* Sn2GaAg (space group P4/mmm, tetragonal): hybrid DFT (HSE06) wavenumber of the lowest-lying optical phonon at the Brillouin zone centre (negative if imaginary) 33.78 cm⁻¹
* Ga2Au2P2SbAs (space group P2, monoclinic): DFT (r2SCAN) wavenumber of the lowest-lying optical phonon at the Brillouin zone centre (negative if imaginary) 44.77 cm⁻¹
* RuPd3 (space group Pm-3m): DFT-LDA wavenumber of the lowest-lying optical phonon at the Brillouin zone centre (negative if imaginary) 166.8 cm⁻¹
* Pt2Ti2GeSi (space group R3m, rhombohedral): MACE-MPA-0 (machine-learned potential) wavenumber of the lowest-lying optical phonon at the Brillouin zone centre (negative if imaginary) 55.54 cm⁻¹
* Cd2AlBiO6 (space group R3): PBE0+SOC wavenumber of the lowest-lying optical phonon at the Brillouin zone centre (negative if imaginary) 86.25 cm⁻¹
* Sc3Te2Se (space group P-3m1): DFT-LDA wavenumber of the lowest-lying optical phonon at the Brillouin zone centre (negative if imaginary) 102.9 cm⁻¹
* SnGaV4 (space group P4/mmm, tetragonal), lattice parameters set to V4GaGe values: hybrid DFT (HSE06) wavenumber of the lowest-lying optical phonon at the Brillouin zone centre (negative if imaginary) 132.8 cm⁻¹
* Sn4Cu2Ni (space group C2/m, monoclinic), +2% strain applied along the [001] axis: DFT (r2SCAN) wavenumber of the lowest-lying optical phonon at the Brillouin zone centre (negative if imaginary) 72.81 cm⁻¹
* RhCaO6I (space group P312, trigonal): MACE-MPA-0+D3(BJ) (machine-learned potential) wavenumber of the lowest-lying optical phonon at the Brillouin zone centre (negative if imaginary) 165.8 cm⁻¹
* Al3Li4 (space group Immm, orthorhombic): DFT (r2SCAN) wavenumber of the lowest-lying optical phonon at the Brillouin zone centre (negative if imaginary) -54.97 cm⁻¹
* ScLaAsTe (space group R3m, rhombohedral): DFT (PBEsol) wavenumber of the lowest-lying optical phonon at the Brillouin zone centre (negative if imaginary) 107.0 cm⁻¹, e-ph resistivity at 300 K (I ∥ ab) 42.02 μΩ cm, c-axis resistivity due to electron-phonon scattering at 300 K 128.9 μΩ cm, dimensionless electron–phonon coupling λel-ph 0.318, mean free path of electrons at 300 K 4.305 nm
* Sc5LaO9 (space group Cm, monoclinic), -2.4% strain applied along the [010] axis: DFT (r2SCAN) wavenumber of the lowest-lying optical phonon at the Brillouin zone centre (negative if imaginary) 99.01 cm⁻¹, average electronic part of the relative permittivity 4.626, orientationally averaged refractive index in the long-wavelength limit 2.151
* KLi2Sb (space group R-3m): DFT (PBEsol) wavenumber of the lowest-lying optical phonon at the Brillouin zone centre (negative if imaginary) 68.05 cm⁻¹
* ZnCd5MgTe7 (space group R3m, rhombohedral): MACE-MPA-0 (machine-learned potential) wavenumber of the lowest-lying optical phonon at the Brillouin zone centre (negative if imaginary) 15.72 cm⁻¹
* AuAgBeGeS4 (space group I-4, tetragonal): SG4 wavenumber of the lowest-lying optical phonon at the Brillouin zone centre (negative if imaginary) -35.99 cm⁻¹
* GaGe2Sb (space group I-42d, tetragonal), under 1.5 GPa: DFT (PBEsol) wavenumber of the lowest-lying optical phonon at the Brillouin zone centre (negative if imaginary) 51.49 cm⁻¹